{"compound": "orthorhombic Ni₄HfSi₃", "space_group": "No. 35", "method": "HSE06", "remark": "doubtful: it relaxed to a cell whose proportions differ from the given one's by over 8%", "unit cell volume (Z = 2) [Å³]": 208.9, "volume per atom [Å³]": 13.06}
{"compound": "orthorhombic W₃RhAl₄", "space_group": "No. 65", "method": "PBEsol", "cell volume (16 atoms) [Å³]": 234.5}
{"compound": "cubic NiGaP", "space_group": "No. 216", "method": "r²SCAN", "unit cell volume (12 atoms) [Å³]": 166.8}
{"compound": "K2Sn2PSb", "space_group": "P3m1", "method": "MS2", "unit-cell volume [Å³]": 197.4, "number of atoms in the cell": 6, "volume per atom [Å³]": 32.89}
{"compound": "monoclinic Y₂RuGe₂", "space_group": "No. 12", "method": "r²SCAN", "volume of the conventional unit cell [Å³]": 412.8, "number of atoms in the cell": 20}
{"compound": "rhombohedral TaNb₃N₄", "space_group": "No. 166", "method": "MACE-MPA-0 (machine-learned potential)", "unit cell volume (hexagonal axes) [Å³]": 265.1, "number of formula units Z": 3, "volume per atom [Å³]": 11.04}
{"compound": "Cd2CuO3", "space_group": "Immm", "method": "MACE-MPA-0 (machine-learned potential)", "cell volume (Z = 2) [Å³]": 151.6, "volume per atom [Å³]": 12.63}
{"compound": "trigonal Hf₅Mo₄", "space_group": "No. 164", "method": "HSE06", "conventional cell volume (9 atoms) [Å³]": 170.5}
{"compound": "orthorhombic IrPtCuAl", "space_group": "No. 47", "method": "AM05", "unit cell volume [Å³]": 52.98, "number of atoms in the cell": 4}
{"compound": "monoclinic Ag₁₀P₂S₈ICl₃", "space_group": "No. 8", "method": "MACE-MPA-0 (machine-learned potential)", "cell volume [Å³]": 1111, "number of formula units Z": 2}
{"compound": "rhombohedral Mg₂Pd₅CdBi₂", "space_group": "No. 160", "method": "r²SCAN", "unit cell volume (hexagonal axes) [Å³]": 541.2, "number of formula units Z": 3}
{"compound": "rhombohedral BaGeBr₆", "space_group": "No. 148", "method": "rev-vdW-DF2", "volume of the conventional unit cell (hexagonal axes, Z = 3) [Å³]": 709.4}
{"compound": "orthorhombic Ni₅CuZn₂", "space_group": "No. 55", "method": "r²SCAN", "cell volume V (Z = 2) [Å³]": 178.2, "volume per atom [Å³]": 11.14}
{"compound": "orthorhombic BSeF", "space_group": "No. 38", "method": "rVV10", "unit cell volume [Å³]": 116.7, "number of atoms in the cell": 6}
{"compound": "rhombohedral GeSb₂Se₂Te₂", "space_group": "No. 166", "method": "PBEsol", "unit cell volume (hexagonal axes) [Å³]": 546.4, "number of formula units Z": 3, "volume per atom [Å³]": 26.02}
{"compound": "tetragonal YRh₂Si₂", "space_group": "No. 139", "method": "r²SCAN", "cell volume (Z = 2) [Å³]": 162.5}
{"compound": "orthorhombic Ba₂ScTaO₆", "space_group": "No. 38", "method": "PBE", "unit cell volume (20 atoms) [Å³]": 290.4}
{"compound": "monoclinic GeBiF₅", "space_group": "No. 15", "method": "r²SCAN", "cell volume V (28 atoms) [Å³]": 525.5, "volume per atom [Å³]": 18.77}
{"compound": "tetragonal Rb₂ClF", "space_group": "No. 123", "method": "SevenNet-0 (machine-learned potential)", "volume of the conventional unit cell [Å³]": 125.3, "number of atoms in the cell": 4, "volume per atom [Å³]": 31.31}
{"compound": "NiS", "space_group": "R3m", "method": "r²SCAN", "cell volume V (hexagonal axes, Z = 9) [Å³]": 270.4}
{"compound": "monoclinic AgMnO₂", "space_group": "No. 12", "method": "r2SCAN+U", "conventional cell volume [Å³]": 100.8, "number of atoms in the cell": 8, "volume per atom [Å³]": 12.60}
{"compound": "triclinic B₂TeSeS₂", "space_group": "No. 2", "method": "PET-MAD-S 1.6+D3(BJ) (machine-learned potential)", "unit-cell volume [Å³]": 303.5, "number of formula units Z": 2, "volume per atom [Å³]": 25.29}
{"compound": "hexagonal HgCu₅", "space_group": "No. 189", "method": "TM", "volume of the unit cell [Å³]": 76.80, "number of atoms in the cell": 6}
{"compound": "monoclinic MgZnSeS", "space_group": "No. 9", "method": "PBEsol", "volume of the unit cell [Å³]": 359.4, "number of formula units Z": 4}
{"compound": "PtCo2CuRuAl5", "space_group": "Cm", "method": "r²SCAN", "cell volume V [Å³]": 277.0, "number of atoms in the cell": 20}
{"compound": "B2 NaCl", "method": "LDA", "unit cell volume [Å³]": 38.61, "number of formula units Z": 1}
{"compound": "orthorhombic CSe", "space_group": "No. 62", "method": "r2SCAN+D3(BJ)", "unit-cell volume (Z = 4) [Å³]": 216.3}
{"compound": "orthorhombic Ca₂NiAg", "space_group": "No. 51", "method": "r²SCAN", "unit-cell volume (8 atoms) [Å³]": 195.4, "volume per atom [Å³]": 24.42}
{"compound": "orthorhombic Cs₃Cu₂I₅", "space_group": "No. 62", "method": "vdW-DF2", "cell volume V [Å³]": 1862, "number of atoms in the cell": 40}
{"compound": "orthorhombic TlAuPuTe₃", "space_group": "No. 63", "method": "r2SCAN+rVV10", "unit-cell volume [Å³]": 736.6, "number of atoms in the cell": 24}
{"compound": "orthorhombic ordered Mg₀.₅Hg₀.₅S₀.₂₅Te₀.₇₅", "space_group": "No. 25", "method": "r2SCAN-L", "volume of the conventional unit cell (8 atoms) [Å³]": 255.1, "volume per atom [Å³]": 31.89}
{"compound": "IrBr3", "space_group": "C2/m", "method": "r2SCAN+rVV10", "unit cell volume [Å³]": 418.8, "number of formula units Z": 4}